r²SCAN gives the Pt 4f core level of SrPtSb (P-6m2) (reference: platinum, in space group 225) a binding energy from the Fermi level of 71.21 eV, a binding energy shift of 0.14 eV, an initial state part of the shift of -0.62 eV and a screening part of the shift of 0.76 eV.
r²SCAN predicts that Sc 2p core electrons in cubic Laves phase Co2Sc (reference: scandium, in space group 194) has a binding energy from the Fermi level of 398.26 eV, a binding energy shift of -0.04 eV, an initial state part of the shift of -0.37 eV and a screening part of the shift of 0.33 eV.
HSE gives Zr 3d5/2 core electrons in AlB2-type B2Zr a binding energy from the Fermi level of 178.23 eV.
r²SCAN predicts that Ge 3d core electrons in Ge7Ir3 (Im-3m) (reference: germanium, in space group 227) has a binding energy from the Fermi level of 29.47 eV, a binding energy shift of 0.11 eV, an initial state part of the shift of 0.38 eV and a screening part of the shift of -0.27 eV.